Crystal, Space group, Method, Volume per atom [Å³/atom]
BiRhS, P2₁3, DFT-r2SCAN, 20